Calculated properties

CsAlTe₂ (space group C2/c, monoclinic) by LDA → unit-cell volume (16 atoms) 604.7 Å³
MgGaAt₅ (space group C2/m, monoclinic) by r²SCAN+rVV10 → volume of the conventional unit cell 3430 Å³, number of formula units Z 12
BaFe₂Al₉ (space group P6/mmm, hexagonal) by r²SCAN → unit cell volume (12 atoms) 217.0 Å³
danburite (CaSi₂B₂O₈) by r²SCAN → unit cell volume (Z = 4) 545.5 Å³, volume per atom 10.49 Å³